LuRb3Br4Cl2 (space group P-1) was studied in HSE06, where its mixing energy relative to Rb3LuCl6 and Rb3LuBr6 in the R-3 structure equals -5.581 meV per atom.